First-principles data

| Formula | Space group | Theory | Result |
|---|---|---|---|
| Rb$_{2}$LiCrI$_{6}$ | C2/m | r2SCAN+U+rVV10 | Cr–I nearest-neighbor distance 2.76 Å; Li–I nearest-neighbor distance 2.91 Å; Rb–I nearest-neighbor distance 3.71 Å |
| MgPd$_{4}$Zn$_{2}$Sn | P4/mmm | r2SCAN | Mg–Pd nearest-neighbor distance 2.71 Å; Pd–Sn nearest-neighbor distance 2.71 Å; Pd–Zn nearest-neighbor distance 2.71 Å |
| MgCdSe$_{2}$ | Cm | r2SCAN+rVV10 | Mg–Se nearest-neighbor distance 2.56 Å; Cd–Se nearest-neighbor distance 2.64 Å |
| CrNi3As4 | P2/m | r2SCAN | Ni–As nearest-neighbor distance 2.38 Å; Cr–As nearest-neighbor distance 2.52 Å |
| ScZr2Cu3Al3 | Amm2 | r2SCAN | Cu–Al nearest-neighbor distance 2.52 Å; Sc–Cu nearest-neighbor distance 2.74 Å; Zr–Cu nearest-neighbor distance 2.76 Å |
| Ti$_{2}$Pd$_{2}$InSb | I$\bar{4}$2d | r2SCAN | Pd–Sb nearest-neighbor distance 2.65 Å; Ti–Pd nearest-neighbor distance 2.66 Å; Pd–In nearest-neighbor distance 2.70 Å |
| KNpH2Br8 | P-1 | r2SCAN+rVV10 | H–Br nearest-neighbor distance 1.45 Å; Np–Br nearest-neighbor distance 2.68 Å; K–Br nearest-neighbor distance 3.26 Å |
| CaPd$_{3}$As | Imma | r2SCAN | Pd–As nearest-neighbor distance 2.44 Å; Ca–Pd nearest-neighbor distance 2.89 Å |
| Fe$_{6}$Ge$_{2}$P | P$\bar{6}$2m | r2SCAN | Fe–P nearest-neighbor distance 2.22 Å; Fe–Ge nearest-neighbor distance 2.42 Å |
| CsCuPuCl$_{6}$ | C2 | r2SCAN+rVV10 | Cu–Cl nearest-neighbor distance 2.32 Å; Pu–Cl nearest-neighbor distance 2.62 Å; Cs–Cl nearest-neighbor distance 3.35 Å |
| Ta$_{2}$Rh$_{2}$Pt | C2/m | r2SCAN | Ta–Pt nearest-neighbor distance 2.71 Å; Ta–Rh nearest-neighbor distance 2.73 Å |
| Y$_{5}$Co$_{5}$Ga | Cmcm | r2SCAN | first-neighbor distance r(Co–Co) 2.23 Å; Co–Ga nearest-neighbor distance 2.47 Å; Y–Co nearest-neighbor distance 2.90 Å |
| YRu$_{2}$IrB | P4/mmm | r2SCAN | Ir–B nearest-neighbor distance 2.08 Å; Ru–B nearest-neighbor distance 2.10 Å; Y–Ru nearest-neighbor distance 2.95 Å |
| NbS$_{2}$ | R$\bar{3}$m | r2SCAN+rVV10 | Nb–S nearest-neighbor distance 2.48 Å |
| TlAuBr$_{3}$ | Cmc2$_{1}$ | r2SCAN+rVV10 | Au–Br nearest-neighbor distance 2.45 Å; Tl–Br nearest-neighbor distance 3.36 Å |
| LiPa$_{8}$S$_{17}$ | C2/m | r2SCAN | Li–S nearest-neighbor distance 2.39 Å; Pa–S nearest-neighbor distance 2.70 Å |
| YMo2Ga4 | I4/mmm | r2SCAN | first-neighbor distance r(Ga–Ga) 2.55 Å; first-neighbor distance r(Mo–Mo) 2.69 Å; Y–Ga nearest-neighbor distance 2.87 Å |
| KTlBe2Cl6 | C2/c | r2SCAN+rVV10 | Be–Cl nearest-neighbor distance 1.92 Å; K–Cl nearest-neighbor distance 3.01 Å; Tl–Cl nearest-neighbor distance 3.17 Å |
| BaFeRuP$_{2}$ | I$\bar{4}$m2 | r2SCAN | Fe–P nearest-neighbor distance 2.30 Å; Ru–P nearest-neighbor distance 2.30 Å; Ba–P nearest-neighbor distance 3.39 Å |
| Tl$_{3}$Cd$_{2}$NpSe$_{6}$ | C2/m | r2SCAN+rVV10 | Np–Se nearest-neighbor distance 2.77 Å; Cd–Se nearest-neighbor distance 2.83 Å; Tl–Se nearest-neighbor distance 3.20 Å |
| Ca2ScNi7P3 | I-4m2 | r2SCAN | Ni–P nearest-neighbor distance 2.18 Å; first-neighbor distance r(Ni–Ni) 2.60 Å; Sc–Ni nearest-neighbor distance 2.60 Å; Ca–P nearest-neighbor distance 2.87 Å |
| LaAgSnTe3 | P21/m | r2SCAN+rVV10 | first-neighbor distance r(Ag–Ag) 2.85 Å; Ag–Te nearest-neighbor distance 2.87 Å; Sn–Te nearest-neighbor distance 3.03 Å; La–Te nearest-neighbor distance 3.28 Å |
| HoYCBr$_{2}$ | P3m1 | r2SCAN+rVV10 | Ho–C nearest-neighbor distance 2.52 Å; Y–C nearest-neighbor distance 2.54 Å; Ho–Br nearest-neighbor distance 2.88 Å; Y–Br nearest-neighbor distance 2.89 Å |
| KFe$_{2}$S$_{2}$ | I4/mmm | r2SCAN | Fe–S nearest-neighbor distance 2.37 Å; K–S nearest-neighbor distance 3.31 Å |
| Lu2OsPd | P4/mmm | r2SCAN | Lu–Os nearest-neighbor distance 2.87 Å; Lu–Pd nearest-neighbor distance 2.96 Å |
| LiPd4HgP | P4/mmm | r2SCAN | Pd–P nearest-neighbor distance 2.42 Å; Li–Hg nearest-neighbor distance 2.79 Å |
| Y$_{4}$NiZn$_{3}$ | P4/mmm | r2SCAN | Y–Ni nearest-neighbor distance 2.96 Å; Y–Zn nearest-neighbor distance 3.06 Å |
| Y$_{3}$ZrPt$_{12}$ | P4/mmm | r2SCAN | first-neighbor distance r(Pt–Pt) 2.82 Å; Zr–Pt nearest-neighbor distance 2.82 Å; Y–Pt nearest-neighbor distance 2.88 Å |
| PrPmIn$_{2}$Te$_{4}$ | P2/m | r2SCAN+rVV10 | Pm–Te nearest-neighbor distance 3.16 Å; Pr–Te nearest-neighbor distance 3.19 Å; In–Te nearest-neighbor distance 3.36 Å |
| Rb$_{2}$SnCl$_{2}$F$_{2}$ | I4/mmm | r2SCAN+rVV10 | Sn–F nearest-neighbor distance 2.34 Å; Sn–Cl nearest-neighbor distance 2.85 Å; Rb–F nearest-neighbor distance 3.21 Å |
| Li$_{2}$PuCl$_{8}$ | C2/m | r2SCAN+rVV10 | first-neighbor distance r(Cl–Cl) 2.02 Å; Li–Cl nearest-neighbor distance 2.33 Å; Pu–Cl nearest-neighbor distance 2.59 Å |
| La$_{4}$Pt$_{2}$Bi | Cmcm | r2SCAN | La–Pt nearest-neighbor distance 2.91 Å; La–Bi nearest-neighbor distance 3.30 Å |